Simulation summary

At the r2SCAN meta-GGA level, Sr2Rh5As4 (#69) shows a colour CIELAB (L*) of 74, a colour CIELAB (a*) of 1, a colour CIELAB (b*) of 4 and a colour CIELAB (C*) of 4.